Au2IrSr8 [C2/m] by r2SCAN+rVV10 → volume of the unit cell (22 atoms) 929.5 Å³, volume per atom 42.25 Å³
TaAuTe5 [Cmcm] by r2SCAN+rVV10 → volume of the unit cell (28 atoms) 826.8 Å³, volume per atom 29.53 Å³
MoSnO5 [Pmc2_1] by PBEsol → volume of the unit cell 226.6 Å³, number of formula units Z 2, volume per atom 16.18 Å³
InNb3O9 [P6mm] by r2SCAN → volume of the unit cell 188.3 Å³, number of atoms in the cell 13, volume per atom 14.49 Å³
RuWO4 [P-421m] by r2SCAN+rVV10 → volume of the unit cell (Z = 2) 129.0 Å³
Fe5ZrGe [Pmn2_1] by r2SCAN → volume of the unit cell (14 atoms) 196.6 Å³
Sn3SbO4F3 [R3] by vdW-DF2 → volume of the unit cell (hexagonal axes, 33 atoms) 642.4 Å³
Al2CuNiSi2 [P-4m2] by r2SCAN → volume of the unit cell 84.60 Å³, number of formula units Z 1, volume per atom 14.10 Å³
In2Ag2GeSe6 [Cc] by PBEsol → volume of the unit cell 1124 Å³, number of formula units Z 4
YHfIr2 [Immm] by HSE12s → volume of the unit cell (Z = 2) 147.0 Å³, volume per atom 18.38 Å³
Ni2GeO4 [Fd-3m] by vdW-DF2 → volume of the unit cell 610.7 Å³, number of formula units Z 8
PaK3Ge2O8 [P-3m1] by r2SCAN → volume of the unit cell (14 atoms) 227.6 Å³, volume per atom 16.26 Å³
Co2Cu3In5 [P3m1] by PET-OMat-S (machine-learned potential) → volume of the unit cell 182.1 Å³, number of formula units Z 1
HfZrN2 [P-6m2] by MACE-MPA-0 (machine-learned potential) → volume of the unit cell 47.83 Å³, number of formula units Z 1
rocksalt ZrN by RPBE → volume of the unit cell (8 atoms) 98.58 Å³, volume per atom 12.32 Å³
NbSnSe2 [P-6m2] by r2SCAN → volume of the unit cell (Z = 1) 95.04 Å³, volume per atom 23.76 Å³
CaBa3As2O [P4/mmm] by PBE → volume of the unit cell 256.1 Å³, number of atoms in the cell 7
Ga4Ir3Co [Im-3m] by PBEsol → volume of the unit cell (16 atoms) 213.6 Å³
Zn2CoFeV8 [I4/mmm] by PBEsol → volume of the unit cell 302.5 Å³, number of atoms in the cell 24, volume per atom 12.60 Å³
MoTaAs4 [P2/m] by PBEsol → volume of the unit cell (12 atoms) 205.2 Å³
ZrSr2O2S2 [I4/mmm] by SevenNet-0 (machine-learned potential) → volume of the unit cell 273.9 Å³, number of atoms in the cell 14, volume per atom 19.56 Å³
InPO4 [Pnma] by r2SCAN → volume of the unit cell (Z = 4) 298.3 Å³
ErBaAgS3 [C2/m] by r2SCAN → volume of the unit cell 585.8 Å³, number of atoms in the cell 24
RuLiF4 [Cmmm] by r2SCAN+rVV10 → volume of the unit cell (Z = 2) 132.4 Å³
GaScN2 [R-3m] by TPSS → volume of the unit cell (hexagonal axes) 126.6 Å³, number of formula units Z 3
VPt2Al4 [R-3m] by PBEsol (remark: not the ground state) → volume of the unit cell (hexagonal axes, Z = 3) 321.3 Å³
Mg5CuAg6 [Immm] by r2SCAN → volume of the unit cell 416.4 Å³, number of formula units Z 2
Sc2Se [P6_3/mmc] by r2SCAN → volume of the unit cell (Z = 2) 135.6 Å³
ZnSe [Cm] by r2SCAN → volume of the unit cell 273.0 Å³, number of formula units Z 6
ScPS4 [P-1] by r2SCAN+rVV10 → volume of the unit cell (Z = 2) 263.5 Å³, volume per atom 21.96 Å³
Ni4Co [R-3m] by SevenNet-l3i5 (machine-learned potential) → volume of the unit cell (hexagonal axes) 161.7 Å³, number of formula units Z 3
Sr2Ba [Cmcm] by r2SCAN → volume of the unit cell 716.3 Å³, number of formula units Z 4, volume per atom 59.69 Å³